Within r2SCAN, Y₂Ni₃In₅ in Cmc2₁, #36 is found to have a heat of formation of -0.44 eV per atom.